Simulation summary

1. Cu3 Ge2 Si1 Y3 (P-62m): PBEsol unit cell volume (9 atoms) 160.1 Å³
2. Cl5 Li1 Pu1 Rb1 (C2/c): r2SCAN+rVV10 unit cell volume 969.0 Å³, number of atoms in the cell 32